| Formula | Symmetry | System | Functional | Remark | Result | experimental value |
|---|---|---|---|---|---|---|
| monoclinic AlBN₂ | Cm | (001) plane strained biaxially by -0.75% | rev-vdW-DF2 | - | softest optical mode frequency at q = 0 (negative if unstable) 239.4 cm^-1; mean κ_lat (T = 300 K) 197.6 W/(m·K); directionally averaged lattice thermal conductivity at room temperature without isotope scattering 203.9 W/(m·K) | - |
| CrAsTe4 | P2/m | - | r2SCAN+rVV10 | - | density of states at the Fermi energy including spin-orbit interaction 0.38 per eV per atom | - |
| C15 ZrIr₂ | - | 193Ir Mössbauer parameters | r2SCAN | - | chemical isomer shift of Ir relative to iridium metal 0.99 mm/s | - |
| KNaSeO3 | P-3m1 | - | r2SCAN | - | calculated minimum direct band gap 4.91 eV | - |
| orthorhombic Na₂ZnBr₄ | Pnma | temp. 300 K | r2SCAN+rVV10 | - | κ_lat (a axis) 0.54 W/(m·K); phonon thermal conductivity along b 0.70 W/(m·K); c-axis phonon thermal conductivity kph 0.98 W/(m·K) | - |
| monoclinic AgCu₂F₆ | C2/m | - | r2SCAN | - | Ag-projected mean phonon frequency 114 cm^-1; Cu-projected mean phonon frequency 225 cm^-1; F-projected mean phonon frequency 263 cm^-1 | - |
| B2 MgAg | Pm-3m | - | MS2 | - | G_iso 32.0 GPa; tensile modulus (isotropic) 83.7 GPa; isotropic Poisson ratio ν 0.310; elastic stiffness c11 91.3 GPa; elastic stiffness c12 64.3 GPa; elastic stiffness c13 64.3 GPa | C11 84 GPa (B2, single crystal, 298 K), C12 56 GPa (B2, single crystal, 298 K) |
| V2Mn2Ga | I4mm | - | r2SCAN | - | mean Bader effective charge QB of V 0.59 e; mean Bader effective charge QB of Mn -0.29 e; mean Bader effective charge QB of Ga -0.61 e | - |
| PbTiO₃ (100) [P4mm] with a Zr (0001) [P6₃/mmc] overlayer | - | - | r2SCAN+rVV10 with HSE06 band edges | this method failed a lab check: a barrier's change between two metals on one substrate | Ec − EF at the interface 0.19 eV; EF − Ev at the interface 2.67 eV | - |
| triclinic C₁₆H₁₀O₄ | P-1 | - | r2SCAN+rVV10 | - | dNN(C–H) 1.08 angstrom; distance between nearest carbon atoms 1.36 angstrom; dNN(C–O) 1.37 angstrom | - |
| triclinic C₂₅H₂₀N₂O₈ | P1 | - | HSE06 | - | calculated minimum direct band gap 2.65 eV; calculated electronic band gap Eg with SOC included 2.65 eV | - |
| tetragonal ZrNiGa₅ | P4/mmm | - | r2SCAN | - | L* 78; CIE 1976 a* coordinate 3; CIELAB yellow-blue coordinate b* 0.00; CIE 1976 a,b chroma 3 | - |
| olivine LiFePO₄ | - | - | r2SCAN+U | - | calculated E_gap 3.4 eV | - |
| tetragonal CaHfCu₂ | P4/mmm | - | PBEsol | - | resistivity ρ at 300 K 29 μΩ cm | - |
| trigonal ordered LaAuSn₀.₅Si₀.₅ | P3m1 | - | r2SCAN | - | mean ε2 over 800–2500 nm (interband only, no Drude term) 28 | - |
| Sc4In2O9 | P-3c1 | - | r2SCAN | - | dimensionless Fröhlich coupling strength for electrons 1.60; binding energy of the electron polaron 132 meV; electron-polaron mass m_pol 0.70 m₀; average LO phonon energy 81 meV | - |
| orthorhombic Sc₄Ir₃Pd | Cmmm | - | AM05 | - | electronic DOS in a window of about ±0.2 eV centered on the Fermi energy 0.368 states/eV per atom | - |
| MnPS3 | C2/m | - | OFR2 | in its own antiferromagnetic order | magnetic moment per atom 0.0 Bohr magnetons per atom | - |
| rhombohedral ordered Cs₀.₅Na₀.₅H | R3m | - | optB88-vdW | doubtful | directionally averaged hole effective mass (harmonic mean) 0.915 m₀ | - |
| amorphous Ge₁₄Te₃₈Se₄₈ (at.%) | - | - | r2SCAN+rVV10 | a learned potential made the glass; this method failed its lab check; its conductivities tend to be low | Allen-Feldman thermal conductivity at room temperature 0.127 W/(m·K); coefficient of thermal diffusivity at room temperature 0.105 mm²/s | - |
| tetragonal La₄Au | I4/mmm | - | r2SCAN | - | unscreened free-electron (Drude) plasma energy 3.52 eV; unscreened plasma energy (minimum over polarisation directions) 2.36 eV; lowest plasmon energy 9.51 eV; −Re(ε)/Im(ε) at a wavelength of 633 nm 0.27; solar energy absorption of an opaque layer 37 %; T_vis of a 10 nm film 21 % | - |
| triclinic NiCu₂Zn₉ | P-1 | - | r2SCAN | - | ε2^inter(0.5 eV) 46; ε2^inter(0.75 eV) 18; ε2^inter(1 eV) 13; ε2^inter(1.25 eV) 15; ε2^inter(1.5 eV) 25; ε2^inter(2 eV) 24 | - |
| CaBi2F8 | - | (100) film, about 8 Å thick (on the ordered crystal's own axes) | r2SCAN | - | valence band maximum below the vacuum level 8.6 eV | - |
| tetragonal BaSi₂P₂ | P4₂mc | missing Si atom (v_Si), Wyckoff site 4e at 0.17, 0.5, 0.61, growth conditions giving the lowest defect formation energy | r2SCAN with HSE06 band edges | further charges may be stable | defect formation energy with EF halfway between the VBM and CBM 2.40 eV | - |